Computed values

When La3CuAl (C2/m) is calculated with r²SCAN, the Vzz at the Cu nucleus is -5.12 ×10²¹ V/m², the EFG asymmetry (Cu) is 0.06, the magnitude of e²qQ/h at the Cu site is 27.2 MHz, the highest-frequency Cu NQR line is 13.6 MHz, the Vzz at the Al nucleus is 1.18 ×10²¹ V/m² and the EFG asymmetry (Al) is 0.46.

We ran r²SCAN on tetragonal AlPtSc₂S (No. 129) and found that its Vzz at the Al nucleus is -1.96 ×10²¹ V/m², its EFG asymmetry (Al) is 0.00, its magnitude of e²qQ/h at the Al site is 6.93 MHz, its highest-frequency Al NQR line is 2.08 MHz, its Vzz at the S nucleus is -2.25 ×10²¹ V/m² and its EFG asymmetry (S) is 0.00.